Task: estimate the PBEsol result for Fe₅V (Cmmm).
Answer: ρ_calc 8.759 g/cc, mean nearest-neighbour (NN) spacing 2.384 angstrom, unit-cell edge length a 3.444 angstrom, cell length b 10.52 angstrom, length of lattice vector c 3.454 angstrom and mean Fe-site bond distance (CN = 12) 2.447 angstrom

Task: estimate the r2SCAN+rVV10 result for Hg₂Se (R3̄m).
Answer: ρ_calc 9.63 g/cc, E_hull (compound itself excluded from the hull) 86 meV atom⁻¹, energy of cohesion 1.46 eV/atom and density of states at the Fermi level 0.11 per eV per atom

Task: estimate the r2SCAN+rVV10 result for CdGaAlS4 (I-4).
Answer: ρ_calc 3.59 g/cc, E_hull (compound itself excluded from the hull) 1 meV atom⁻¹ and energy of cohesion 3.91 eV/atom

Task: estimate the r2SCAN result for V₆Ti₂LaSr₇O₂₄ (R3̄m).
Answer: ρ_calc 5.53 g/cc, E_hull (compound itself excluded from the hull) 3 meV atom⁻¹, energy of cohesion 6.23 eV/atom and density of states at the Fermi level 0.33 per eV per atom

Q: What does r2SCAN give for Ta3Re3Si2B (P-62m)?
A: The ρ_calc is 15.50 g/cc, the energy of cohesion is 7.50 eV/atom and the density of states at the Fermi level is 0.392 per eV per atom.

Task: estimate the r2SCAN result for MoTiGe (Pnma).
Answer: ρ_calc 7.60 g/cc, E_hull (compound itself excluded from the hull) -5 meV atom⁻¹, energy of cohesion 5.24 eV/atom and density of states at the Fermi level 0.45 per eV per atom

Task: estimate the r2SCAN result for BaCaSiO3(CN2) (Cc).
Answer: ρ_calc 3.43 g/cc, E_hull (compound itself excluded from the hull) 31 meV atom⁻¹ and energy of cohesion 6.06 eV/atom

Q: What does rev-vdW-DF2 give for ordered PbI₁.₅Cl₀.₅ (Pmn2₁)?
A: The ρ_calc is 6.41 g/cc and the E_hull (compound itself excluded from the hull) is 31 meV atom⁻¹.